Computed values

With r2SCAN meta-GGA, we obtain for Al₆ZnCa₂ (C2/m) an enthalpy of formation of -0.21 eV atom⁻¹.
Calculations on Ag₂Ca₃Ge₄ (C2/m) with DFT (PBEsol) yield an enthalpy of formation of -0.50 eV atom⁻¹.